formula	functional	volume of the conventional unit cell (hexagonal axes) [Å³]	number of atoms in the cell
beta-zirconium nitride chloride	PBE+D3(BJ)	309.2	18